First-principles data

[r2SCAN+U] Ba2UMoO6 (barium uranium molybdenum oxide) in Fm-3m: net magnetic moment = 0.00 μB per formula unit
[r2SCAN+U] Pb3Fe2(PO4)4 in P2_1/c: net magnetic moment = 0.00 μB per formula unit
[PBE+U] KFeVO4 (potassium iron vanadium oxide) in Cmcm: net magnetic moment = 0.00 μB per formula unit
[r²SCAN] Fe6ZnGa in P-6m2: net magnetic moment = 15.07 μB per formula unit
[r2SCAN+rVV10] La4As3 in I-43d: net magnetic moment = 0.00 μB per formula unit
[PBE+U] Tl2MnNb6O18 (thallium manganese niobium oxide) in P-3m1 (remark: another spin order may be lower): net magnetic moment = 3.00 μB per formula unit
[GGA-PBE] Ni2MnIn in Fm-3m: net magnetic moment = 4.23 μB per formula unit
[HSE] MgSnP2 in Pna21: net magnetic moment = 0.00 μB per formula unit